DFT results

Within r2SCAN+rVV10, C24H24N10O8Zn [P-1] is found to have a zz component of the Zn electric-field-gradient tensor in its principal axis system of 6.57 ×10²¹ V/m², a Zn-site field-gradient asymmetry parameter of 0.57, a magnitude of CQ(Zn) of 19.4 MHz and a highest-frequency Zn NQR line of 5.51 MHz.